Computed values

Formula, Symmetry, Case, Method, Film thickness t from the outermost nuclear positions [angstrom], Shortest interatomic contact [angstrom]
orthorhombic HPbOI(010) surface, Pnma, 8.3 Å thick film, HSE, 8.249, 0.960